Pt4La3Si2 in C2/m was studied in DFT (r2SCAN), where its states at the Fermi level per eV per atom of its element (La 5d) equals 0.52, its states at the Fermi level per eV per atom of its element (La 4f) equals 0.079, its states at the Fermi level per eV per atom of its element (Pt 5d) equals 0.23 and its states at the Fermi level per eV per atom of its element (Si 3p) equals 0.65.
GaCaAs in Pnma was studied in DFT (r2SCAN), where its electrons per atom (filled shells, Ga 4s) equals 1.1, its band centre from the Fermi level (filled shells, Ga 4s) equals -7.45 eV, its electrons per atom (filled shells, Ga 4p) equals 2.2, its electrons per atom (filled shells, As 4s) equals 1.6, its band centre from the Fermi level (filled shells, As 4s) equals -11.36 eV and its electrons per atom (filled shells, As 4p) equals 4.3.
Within PBEsol on HSE06 bands, mobile holes (h⁺) in SnGe3O8 in Immm is found to have a density of states mass of all valleys at 300 K of 1.4 m_e, an effective density of states at 300 K of 4.1 ×10¹⁹ per cm³, a modelled Seebeck coefficient at 1e18 per cm3 at 300 K of 480 μV/K, a modelled highest power factor at 300 K of 4.2 μW/(cm K²), an electronic permittivity of 4.00 and a static permittivity of 16.1.
C5H7N11O6 in P-1 (at 1 GPa) was studied in r2SCAN+D3(BJ), where its longest distance from O to its first shell of neighbours equals 1.262 Å.
Sn3GaMg4 in Pmm2 was studied in DFT (r2SCAN), where its states at Fermi level with spin-orbit coupling equals 0.35 per eV per atom.
Within DFT (r2SCAN), BeNi4Co in P4/mmm is found to have a bulk modulus of 215 GPa.
SnNiMn(11-20) in P63/mmc (4.3 Å thick) was studied in r2SCAN+rVV10, where its density of states within about 0.2 eV of the Fermi level equals 0.684 states/eV per atom, its spin polarisation near the Fermi level equals -28.13 % and its largest spin moment on one atom equals 4.077 μB.
single-layer BiOI supported on Co (10-10) was studied in r2SCAN+rVV10, where its unrelaxed work of separation equals 0.692 J/m², its spacing equals 2.58 Å, its work function of the contact equals 4.86 eV and its change of vacuum level on adding the sheet equals -0.665 eV.
WZ indium phosphide (uniaxially strained by +0.75% along [1-100]) was studied in PET-MAD-S 1.6 (machine-learned potential), where its lowest optical phonon at the zone centre (negative if imaginary) equals 53.95 cm⁻¹, its mean lattice thermal conductivity at 300 K equals 65.18 W/(m K), its lattice thermal conductivity across the c axis at 300 K equals 65.75 W/(m K), its lattice thermal conductivity along the c axis at 300 K equals 64.05 W/(m K) and its mean lattice thermal conductivity at 300 K with a single isotope of each element equals 65.64 W/(m K). In experiments on InP (F-43m), the thermal conductivity is 0.68 W/(cm K), or 68 W/(m K) (300 K, n-type). In experiments on unstrained InP (phase not stated), the thermal conductivity is 0.68 W/(cm K) (substrate, typical value).
Within MS-B86bl, Ge substituting for Si in Zn2SnSiN4 in Pmn21 (1 in 4) (remark: doubtful: it includes the strain energy of another functional's geometry) is found to have a substitution energy of 2.28 eV.
AlZnLa2 in P4/mmm was studied in DFT (r2SCAN) (remark: metallic, and in good metals electrons carry most of the heat), where its bulk over shear modulus equals 1.81, its longitudinal sound speed equals 3.82 km/s, its transverse sound speed equals 2.15 km/s, its mean sound speed equals 2.39 km/s, its Debye temperature equals 237 K and its minimum lattice thermal conductivity equals 0.50 W/(m K).
Al16Y7SbN24 in Pm was studied in r2SCANh, where its formation energy equals -1.54 eV per atom.
the amorphous Al2O3–LuPd interface was studied in r2SCAN with HSE06 band edges (remark: a learned potential made the glass; doubtful), where its hole barrier equals 4.76 eV.
Within DFT (r2SCAN), the amorphous Ta0.6Si0.4O1.67N0.42/GaN interface (remark: a learned potential made the glass) is found to have an insulator density of 5.532 g/cm³ and an insulator's optical permittivity of 3.755.
amorphous 55.1SnO2·23.2Ga2O3·21.7In2O3 was studied in r2SCAN+rVV10 (remark: a learned potential made the glass), where its electronic dielectric constant equals 4.15 and its static dielectric constant equals 14.6.
MgCu6Al8 in R-3 was studied in DFT (r2SCAN), where its states at the Fermi level equals 0.25 per eV per atom.